Computed values

r2SCAN run on PdPb5Bi2 [I4/m] finished: unit cell volume (32 atoms) = 955.2 Å³
HSE06+D3 run on mercuric iodide [#36] finished: cell volume V (Z = 4) = 448.8 Å³, volume per atom = 37.40 Å³
r2SCAN+U run on MnPtO4 [Fdd2] finished: cell volume (Z = 8) = 480.5 Å³, volume per atom = 10.01 Å³
MACE-MPA-0 (machine-learned potential) run on CsKLi2S2 [P4mm] finished: volume of the conventional unit cell = 147.5 Å³, number of formula units Z = 1
vdW-DF3-opt2 run on Au2BNiSc [#123] finished: unit-cell volume (Z = 1) = 75.39 Å³
PET-MAD-S 1.6 (machine-learned potential) run on silicon-I finished: unit cell volume = 161.4 Å³, number of atoms in the cell = 8
PBEsol run on IrPt [#166] finished: unit cell volume (hexagonal axes) = 87.00 Å³, number of atoms in the cell = 6, volume per atom = 14.50 Å³
r2SCAN run on Cu3O12Pd4Y [#204] finished: volume of the unit cell (40 atoms) = 420.0 Å³